First-principles data

r2SCAN predicts that tetragonal Sr₉LaNi₅O₂₀ in #79 has a unit cell volume of 888.3 Å³ and a number of atoms in the cell of 70.